DFT results

Q: What does the study of adsorption in BEEF-vdW (on RPBE's structures) give for the (0001) PtIn surface [P6/mmm]?
A: The BEEF-vdW ensemble standard deviation of the COOH adsorption energy is 0.19 eV, the BEEF-vdW ensemble standard deviation of the HCOO adsorption energy is 0.26 eV and the BEEF-vdW error estimate for the adsorption energy of COOH relative to that of HCOO is 0.21 eV.